Simulation summary

Q: What does r2SCAN+rVV10 with HSE06 band edges give for R3m GeTe(11-20) on Fd-3m La2Hf2O7(110)?
A: The valence band offset (film relative to the substrate) is 3.04 eV and the conduction band offset (film relative to the substrate) is -2.16 eV.

Task: estimate the r2SCAN result for ZrTcSb (I4/mmm, No. 139).
Answer: Zr 4d PDOS at EF (states/eV/Zr atom) 0.65, Tc 4d PDOS at EF (states/eV/Tc atom) 1.09, Sb 5s PDOS at EF (states/eV/Sb atom) 0.006 and Sb 5p PDOS at EF (states/eV/Sb atom) 0.17

Task: estimate the PBEsol result for Lu4N2O3 (C2/m, No. 12) (on the lattice of La4N2O3) (remark: without LO-TO splitting).
Answer: highest optical phonon frequency at Γ 495 cm⁻¹

Q: What does r2SCAN+DMFT at 600 K with a fixed double counting, paramagnetic give for CoNi3Si4 (Pm, No. 6)?
A: The DMFT gap in the paramagnetic phase is 0.0 eV, the ratio of the DMFT effective mass to the band mass is 1.15, the electronic specific heat coefficient γ per formula unit from dynamical mean-field theory is 5.0 mJ/(mol K²), the instantaneous local moment (DFT+DMFT) is 1.279 μ_B and the DMFT local moment m_loc on long timescales is 0.06 μ_B.

Task: estimate the r2SCAN with spin–orbit coupling result for holes in Ca3Ge2P4 (P21/c, No. 14) (remark: The undoped crystal's own electrons and holes change the coefficient by 10 μV/K or more up to 10¹⁸ per cm³ at 900 K, and the second set's often at heavier doping and lower temperature too. Those values hang on the gap, and on giving electrons and holes the same relaxation time. r2SCAN usually makes a gap too narrow. HSE06 gives these bands a gap of 1.37 eV).
Answer: peak τ-scaled power factor σS²/τ at 600 K under the constraint abs(S) ≥ 100 μV K⁻¹ 7.9 ×10¹⁰ W/(m K² s)

Q: What does DD-RSH-CAM give for LaHgPO (P4/nmm)?
A: The calculated lowest direct band-gap energy E_dir is 1.171 eV.

Q: What does r2SCAN with spin–orbit coupling give for electrons as charge carriers in BaO (P63/mmc, No. 194)?
A: The maximum PF/τ at 300 K is 6.3 ×10¹⁰ W/(m K² s), the maximum PF/τ at 600 K is 24 ×10¹⁰ W/(m K² s) and the maximum PF/τ at 900 K is 50 ×10¹⁰ W/(m K² s).

Task: estimate the vdW-DF3-opt2 result for AuPO2 (Pm, No. 6) (remark: doubtful: the gap is so narrow that the bands may be crossed or inverted).
Answer: calculated lowest direct band-gap energy E_dir 1.232 eV